Computed values

When Ti2Ge3Si [C222_1] (compare: mixture) is calculated with RPBE, the RPBE band gap is 0.00 eV.